DFT-r2SCAN run on Ti2PtAl (space group Immm) finished: magnetic moment = 0.00 μB/formula unit
DFT-r2SCAN run on ScIn2CrS6 (space group R3) finished: magnetic moment = 0.00 μB/formula unit